We ran GGA-PBEsol on Mn2SiSnY (No. 63) and found that its conventional cell volume is 349.3 Å³ and its number of formula units Z is 4.

When tungstic oxide (No. 63) is calculated with GGA-PBE, the volume of the conventional unit cell is 229.7 Å³ and the number of formula units Z is 4.

When CsCo2O4 (I-4) is calculated with r2SCAN+U, the conventional cell volume is 273.0 Å³ and the number of formula units Z is 2.

When K2TaCl6 (Fm-3m) is calculated with SevenNet-l3i5 (machine-learned potential), the volume of the conventional unit cell is 1063 Å³ and the number of atoms in the cell is 36.

We ran r²SCAN on Cs3F6K2Tl (No. 12) and found that its cell volume V is 557.8 Å³ and its number of atoms in the cell is 24.

When IrNaSnTi (No. 216) is calculated with MACE-MPA-0 (machine-learned potential), the unit cell volume is 270.9 Å³ and the number of formula units Z is 4.

When hypodiboric acid (No. 14) is calculated with r2SCANh, the unit cell volume (40 atoms) is 359.6 Å³.

We ran r²SCAN on In3GaSb4 (R3m) and found that its cell volume V (hexagonal axes, 24 atoms) is 807.9 Å³.